{"formula": "Zn2TeSe", "sg": "P-4m2, No. 115", "xc": "DFT-LDA", "unit cell volume [Å³]": 96.98, "number of formula units Z": 1}